First-principles data

ScAu (space group Pm-3m) | r2SCAN+rVV10 | magnetic moment per formula unit 0.00 μB
Sr(IO3)2 (space group P-3) | HSE06+D3 | magnetic moment per formula unit 0.00 μB
TaVRuAl (space group F-43m) | PBEsol+SOC | magnetic moment per formula unit 2.85 μB
intermetallic VIr (space group Pm-3m) | LAK | total magnetization per formula unit 1.91 μB
lanthanum silver gallium sulfide LaAg2GaS4 (space group I222) | r²SCAN | net moment per formula unit 0.00 μB
intermetallic Ta3Cr3Ga5 (space group P63/mmc) | GGA-PBE (remark: another spin order may be lower) | magnetic moment 4.96 μB per formula unit
koechlinite (Bi2MoO6) | GGA-PBEsol | magnetic moment 0.00 μB/formula unit
Rh2HfSn (space group Fm-3m) | GGA-PBE | total magnetization per formula unit 0.00 μB